DFT results

YTi5 in #189 by DFT (r2SCAN) → maximum ρλ over the transport axes 24.2 ×10⁻¹⁶ Ω m²
Ca2Rh5B4 in Fmmm by DFT (r2SCAN) → maximum ρλ over the transport axes 21.8 ×10⁻¹⁶ Ω m²
CaRu2Al9 in #191 by DFT (r2SCAN) → maximum ρλ over the transport axes 47.4 ×10⁻¹⁶ Ω m²
AuNb2Te4 in P3m1 by r2SCAN+rVV10 → maximum ρλ over the transport axes 54.9 ×10⁻¹⁶ Ω m²
Ba2Pd6GaAl in #166 by DFT (r2SCAN) → maximum ρλ over the transport axes 883 ×10⁻¹⁶ Ω m²
La2Ni15Rh2 in #166 by DFT (r2SCAN) → maximum ρλ over the transport axes 18.0 ×10⁻¹⁶ Ω m², transport spin polarization 36 %
ZrTiPd in #107 by DFT (r2SCAN) → maximum ρλ over the transport axes 13.9 ×10⁻¹⁶ Ω m²
Ru5Ir3 in #25 by DFT (r2SCAN) → maximum ρλ over the transport axes 6.90 ×10⁻¹⁶ Ω m²
La3Mg4Zn4 in #71 by DFT (r2SCAN) → maximum ρλ over the transport axes 40.7 ×10⁻¹⁶ Ω m²
Ba2Zn3Ga4Ge in #115 by DFT (r2SCAN) → maximum ρλ over the transport axes 53.3 ×10⁻¹⁶ Ω m²
Y5Sn2Bi2 in #64 by r2SCAN+rVV10 → maximum ρλ over the transport axes 81.9 ×10⁻¹⁶ Ω m², transport spin polarization 24 %
Hf8RhPd3 in #123 by DFT (r2SCAN) → maximum ρλ over the transport axes 22.6 ×10⁻¹⁶ Ω m²